Computed values

alpha-Mg3Bi2 (space group P-3m1), Al on Mg's site, site 2d at 1/3 2/3 0.37, in the growth that favours it most by r2SCAN+rVV10 with HSE06 band edges → formation energy with Fermi level in mid gap 0.33 eV
CaZn2Sb2 (space group P-3m1), C on Sb's site, in the growth that favours it most by r2SCAN+rVV10 with HSE06 band edges → formation energy with Fermi level in mid gap 2.33 eV
Mg4Te3S (space group Pmn21), F on Te's site, site 2a at 0 0.16 0.61, in the growth that favours it most by r2SCAN+rVV10 with HSE06 band edges → formation energy with Fermi level in mid gap 1.44 eV
ordered Cd$_{0.2}$Zn$_{0.8}$S (space group P3m1), $\mathrm{Al_{Zn}}$, Wyckoff position 1b at (1/3, 2/3, 0.7), growth conditions that minimize the defect formation energy by r2SCAN with HSE06 band edges → formation energy with Fermi level in mid gap -0.18 eV